- Sn2AlBa2 (Ibam): r2SCAN absolute value of the nuclear quadrupole coupling constant of aluminum 4.17 MHz, highest nuclear quadrupole resonance frequency of aluminum 1.24 MHz, electric field gradient Vzz at Sn 5.21 ×10²¹ V/m², tin electric field gradient (EFG) asymmetry parameter 0.51
- CoNiLi2F6 (R3): r2SCAN+U hull distance 14 meV per atom, mass per unit volume 4.00 g cm⁻³
- G-phase Al16Ni7Ti6: r2SCAN volume 13.9 Å³ per atom
- Pt6Ca2Ge3 (P-62m): r2SCAN CIE L* 75, a* value 1, yellowness (b*) -3, chroma C* 3
- amorphous zirconium lanthanum hafnium oxide (La/(Zr+La+Hf) = 0.13, Hf/(Zr+La+Hf) = 0.08): r2SCAN with HSE06's shift (remark: a learned potential made the glass) calculated E_Tauc 5.10 eV, refractive index (633 nm) 2.166
- Ni2BiO4 (Fd-3m): r2SCAN+U volume scaling exponent of the magnetic moment 0.23, bulk modulus (K) 159 GPa
- MgFe3P3O12 (P1): r2SCAN+U Weiss temperature -48 K
- cubic InP(100) deposited on cubic SrTiO3(100): r2SCAN+rVV10 interface separation energy 0.79 J/m2, shortest distance across the interface 2.25 Å, interfacial dipole 0.86 eV